DFT results

When AlF3 (space group R-3m) is calculated with r2SCAN, the unit-cell volume (hexagonal axes) is 322.1 Å³ and the number of atoms in the cell is 24.
We ran r2SCAN+D3(BJ)-ATM on CuIn3P2S2 (space group P-4m2) and found that its unit-cell volume is 185.5 Å³ and its number of atoms in the cell is 8.
When Al2SeSCl2 (space group P-1) is calculated with HSE06+D3, the unit-cell volume (Z = 2) is 318.1 Å³.
When CaCuN (space group P4/mmm) is calculated with r2SCAN, the unit-cell volume (6 atoms) is 91.74 Å³.